Calculated properties

aluminum gallium nitride AlGa₃N₄ (space group Cm, No. 8) by DFT (PBEsol) => unit-cell volume 178.2 Å³, number of formula units Z 2
Fe₃Pt₂Ni₃ intermetallic (space group P4mm, No. 99) by rev-vdW-DF2 => unit-cell volume (Z = 1) 98.80 Å³
La₁₅LuSi₂₄O₇₂ (space group P1, No. 1) by DFT (r2SCAN) => unit-cell volume 1609 Å³, number of formula units Z 1
Zr5Ni2Pt (space group P-4m2) by DFT (r2SCAN) => unit-cell volume (Z = 1) 145.6 Å³, volume per atom 18.20 Å³
germanium ditelluride (space group P3̄m1, No. 164) by r²SCAN+rVV10 => unit-cell volume (3 atoms) 81.45 Å³, volume per atom 27.15 Å³
lithium metavanadate (space group R3c, No. 161) by DFT (PBE) => unit-cell volume (hexagonal axes) 294.6 Å³, number of atoms in the cell 30
Al₂SiTe (space group I4̄2d, No. 122) by DFT (r2SCAN) => unit-cell volume 422.9 Å³, number of atoms in the cell 16, volume per atom 26.43 Å³
hafnium molybdenum tungsten oxide Hf₂MoWO₁₀ (space group Cm, No. 8) by PET-MAD-S 1.6 (machine-learned potential) => unit-cell volume (28 atoms) 378.4 Å³, volume per atom 13.52 Å³
yttrium cobalt germanide YCo₂Ge₂ (space group I4/mmm, No. 139) by DFT (PBE) => unit-cell volume 159.3 Å³, number of atoms in the cell 10
Cu2AlGaO4 (space group P312) by SevenNet-l3i5 (machine-learned potential) => unit-cell volume 258.3 Å³, number of atoms in the cell 24
VCo intermetallic (space group Cmmm, No. 65) by DFT (r2SCAN) => unit-cell volume 45.64 Å³, number of formula units Z 2, volume per atom 11.41 Å³
MoZr₃STe₇ (space group P3m1, No. 156) by r²SCAN+rVV10 => unit-cell volume 339.3 Å³, number of formula units Z 1, volume per atom 28.27 Å³
Sn₂CSi (space group P6̄m2, No. 187) by DFT-LDA => unit-cell volume (Z = 2) 162.7 Å³, volume per atom 20.33 Å³
hcp Fe (space group P63/mmc) by PET-MAD-S 1.6 (machine-learned potential) => unit-cell volume (2 atoms) 19.67 Å³
gallium phosphide (space group R3̄m, No. 166) by DFT (PBEsol) => unit-cell volume (hexagonal axes, 12 atoms) 247.9 Å³
sodium calcium uranium oxide Na₆Ca₃U₂O₁₂ (space group C2, No. 5) by DFT (r2SCAN) => unit-cell volume 651.8 Å³, number of atoms in the cell 46
Ga₂SiS₂ (space group R3m, No. 160) by r²SCAN+D4 => unit-cell volume (hexagonal axes) 643.2 Å³, number of formula units Z 6, volume per atom 21.44 Å³
Eu9MgB20O41S2 (space group P63/m) by r²SCAN+D3 => unit-cell volume (Z = 2) 1469 Å³, volume per atom 10.06 Å³
Ca2PtIn (space group P4/mmm) by rev-vdW-DF2 => unit-cell volume (4 atoms) 97.76 Å³, volume per atom 24.44 Å³
Fe₄O(BO₃)₃ (space group P3, No. 143) by r²SCAN+U => unit-cell volume 198.4 Å³, number of atoms in the cell 17
SrCa₃N₂Br₂ (space group Pm, No. 6) by PET-OMAD-S (machine-learned potential) => unit-cell volume 166.5 Å³, number of atoms in the cell 8
thallium aluminum fluoride Tl₃Al₂F₉ (space group R3m, No. 160) by DFT (r2SCAN) => unit-cell volume (hexagonal axes) 667.4 Å³, number of formula units Z 3
LaZn2Ga (space group Pmma) by DFT (r2SCAN) => unit-cell volume 163.0 Å³, number of formula units Z 2
o'-P2O5 (space group Pnma) by r²SCAN+rVV10 => unit-cell volume 317.0 Å³, number of formula units Z 4, volume per atom 11.32 Å³